Computed values

cubic CdRhPdZn (F-43m, #216) by r²SCAN => lowest optical phonon at the zone centre (negative if imaginary) 149.7 cm⁻¹
hexagonal ZrN (P63/mmc, #194), no spin by r²SCAN => formation energy -1.77 eV/atom [measured: ZrN (Fm-3m): formation enthalpy = -365.5 kJ/mol (298 K)]
ZrNbMo2N4 (Pmm2) by PET-OMat-S (machine-learned potential) (remark: without LO-TO splitting) => highest zone-center phonon 613 cm-1
rhombohedral SrAu12Al6 (R-3m, #166) by r²SCAN => plasma frequency 5.11 eV, rms Fermi velocity 8.41 ×10⁵ m/s, resistivity times mean free path 16.7 ×10⁻¹⁶ Ω m², lowest plasma frequency 4.81 eV, highest plasma frequency 5.65 eV, resistivity times mean free path along best axis 14.0 ×10⁻¹⁶ Ω m²
tetragonal BaAgIn2Ga (I4mm, #107) by r²SCAN => formation energy -0.47 eV/atom
monoclinic Sc6Sb2AsSe3 (C2/m, #12) by r²SCAN => colour CIELAB (L*) 64, colour CIELAB (a*) 1, colour CIELAB (b*) -2, colour CIELAB (C*) 2
tetragonal Y2Mo2O7 (I41/a, #88) by r2SCAN+U => mean linear thermal expansion at 300 K 9.6 ppm/K, mean linear thermal expansion from 300 to 1000 K 10.8 ppm/K, fully quasi harmonic thermal expansion at 300 K 10.4 ppm/K, mean Gruneisen parameter at 300 K 2.11, thermal pressure at 300 K 5.5 MPa/K, zero point swelling 0.65 % of volume
a-Si0.9Al0.1O0.43N1.01–4H-SiC interface by r2SCAN with hybrid band edges (remark: a learned potential made the glass; this method failed a lab check: barrier for electrons) => electron barrier 1.694 eV
Mg12Au2Ga5 (C2/m) by r²SCAN => states at the Fermi level per eV per atom of its element (Au 5d) 0.058, states at the Fermi level per eV per atom of its element (Ga 4s) 0.081, states at the Fermi level per eV per atom of its element (Ga 4p) 0.48
HgP2 (P63/mmc), (11-20) surface, 8.2 Å film by r²SCAN (remark: doubtful) => density of states within about 0.2 eV of the Fermi level 0.225 states/eV per atom
9R-BaMnO3 (R-3m, #166), (10-14) face, outermost layer a half-occupied layer of O, subsurface Mn by r2SCAN+U => filled surface states above valence top 0.33 eV, empty surface states below conduction bottom 0.15 eV, tensile surface stress averaged over directions 0.9 N/m
monoclinic LaCO (C2/m, #12), electron transport by r2SCAN with spin–orbit coupling => Seebeck coefficient at 900 K (doping 1e+18 per cm³) -769 μV/K, Seebeck coefficient at 900 K (doping 1e+19 per cm³) -570 μV/K, Seebeck coefficient at 900 K (doping 1e+20 per cm³) -372 μV/K, Seebeck coefficient at 900 K (doping 1e+21 per cm³) -179 μV/K